Simulation summary

MgGe64 in P-43m, cubic (spin-restricted) was studied in DFT (r2SCAN), where its density equals 5.21 g cm⁻³, its cohesive energy of the solid equals 3.81 eV/atom and its DOS(EF) equals 0.172 per eV per atom.
Within hybrid DFT (HSE06), monoclinic Ag2CO3 (5 GPa) is found to have a lowest ω_opt(Γ) (< 0 if imaginary) of 18.23 cm⁻¹.
Ba4CuInBi4 in Pmmm was studied in DFT (r2SCAN), where its density equals 7.01 g cm⁻³, its energy relative to competing phases equals 192 meV atom⁻¹, its cohesive energy of the solid equals 3.08 eV/atom and its DOS(EF) equals 0.42 per eV per atom.
Mg2NbPt3 in P4/mmm, tetragonal was studied in DFT (r2SCAN), where its N(EF) with SOC equals 0.41 per eV per atom and its spin-orbit-corrected cohesive energy E_coh equals 5.00 eV/atom.
Within r2SCAN with HSE06 band edges, Li_{Cd} in Mg6CdZnO8 in P4/mmm, tetragonal (remark: Its formation energy is below zero at every Fermi level, so either the crystal takes up this defect in bulk, or a competing phase that would limit it isn't listed) is found to have an acceptor level (-/0) above Ev of 0.04 eV and an acceptor level (-/0) below Ec of 2.92 eV.
Within DFT (r2SCAN), Ti3FeCo4B2 in P4/mbm is found to have an average volume per atom of 10.8 A^3/atom.
NiAl2 in Fm-3m, cubic was studied in DFT (r2SCAN) (remark: without LO-TO splitting), where its top zone-centre optical mode equals 319 cm⁻¹.
Ba2Zn3In4Al in P-4m2, tetragonal was studied in DFT (r2SCAN), where its interband contribution to ε2 at 0.5 eV equals 56, its interband contribution to ε2 at 0.75 eV equals 23, its interband contribution to ε2 at 1 eV equals 15, its interband contribution to ε2 at 1.25 eV equals 15, its interband contribution to ε2 at 1.5 eV equals 20 and its interband contribution to ε2 at 2 eV equals 20.